Simulation summary

Calculations on SrLaAlO₄ in No. 107 with r²SCAN yield an electron DOS mass of 0.70 m_0, a hole DOS mass of 6.19 m_0, a minimum energy separation to the next conduction band for states near the CBM of 1.64 eV, a lightest principal electron mass of 0.61 m_0, a heaviest principal electron mass of 1.02 m_0 and a splitting between the spin-up and spin-down conduction band minima of 0.00 eV.

Calculations on CaGeSiO₅ in No. 15 (at 600 K) with r²SCAN yield a κ_ph of 3.9 W m-1 K-1, a lattice thermal conductivity without isotope scattering of 3.9 W m-1 K-1, a phonon thermal conductivity κ_ph in grains of size 100 nm of 3.2 W m-1 K-1, a lattice thermal diffusivity α_L of 1.1 mm²/s, a constant-volume heat capacity of 3.40 MJ/(m³ K) and an anharmonic linewidth/frequency (heat-capacity-weighted, %) of 3.6.

Calculations on tetragonal BiOF(001) grown on tetragonal RbAlF₄(001) with r2SCAN+rVV10 yield an ideal work of separation (W_sep) of 0.18 J m-2, a minimum interfacial distance of 2.82 Å and an interface dipole of 0.19 eV.

Calculations on perovskite ScCrO₃ with r2SCAN+U yield a one-dimensional rms displacement of Sc atoms at 298 K of 0.068 Å, a one-dimensional rms displacement of Cr atoms at 298 K of 0.053 Å and a one-dimensional rms displacement of O atoms at 298 K of 0.074 Å.

Calculations on MgIn₂Te₄ in No. 82 with r2SCAN+rVV10 yield a rigidity modulus of 14.4 GPa, a Young's modulus (Y) of 36.7 GPa, a Poisson's ratio ν of 0.28, a density ρ of 5.15 g/cm3, a B of 27.5 GPa and a Ranganathan–Ostoja-Starzewski anisotropy index of 1.0. When MgIn2Te4 (β-Cu2HgI4 type, I-42m) is measured, the density is 5.39 g/cm³.

With r²SCAN, we obtain for tetragonal SnO an E_form of -1.36 eV per atom. As measured, it has a formation enthalpy of -280.7 kJ/mol (298 K).

Calculations on K₃NaBr₄ in No. 65 with r2SCAN+rVV10 yield an E_form of -1.92 eV per atom.

With r²SCAN, we obtain for La₃Sn₂O in No. 62 an incompressibility of 52 GPa.

Calculations on ErScIn in No. 194 with r²SCAN yield a r²SCAN adhesion energy per unit area on aluminum (001) of 2.04 J m-2, a specific interfacial energy in contact with aluminum (001) using the r2SCAN functional of 0.23 J m-2 and an adhesion-to-cohesion ratio for contact with aluminum (001) at the r²SCAN level of 0.951.

Calculations on Ba₃Pd₃Sn in No. 63 with r²SCAN yield an average interband ε₂ between 800 and 2500 nm of 29.

Calculations on Fr₂NaRh₃F₁₂ in No. 166 with r²SCAN yield a Bader partial charge averaged over Fr sites of 0.96 e, a Bader partial charge averaged over Na sites of 0.91 e, a Bader partial charge averaged over Rh sites of 1.69 e and a Bader partial charge averaged over F sites of -0.66 e.

Calculations on Pt(001) bonded to β-silicon nitride-type Si₃N₄(101̄0) with r2SCAN+rVV10 (remark: this method failed its lab check) yield a separation work of 2.78 J m-2, a min(W_sep, 2γ_metal) of 2.78 J m-2 and a contact angle (CA) of 84 deg.